Computed values

We ran HSE06+D3 on Cd4(NO3)F7 [C2/m] and found that its unit cell volume (60 atoms) is 767.4 Å³.
We ran DFT-PBEsol on C15 LuIr2 and found that its unit cell volume (Z = 8) is 409.4 Å³ and its volume per atom is 17.06 Å³.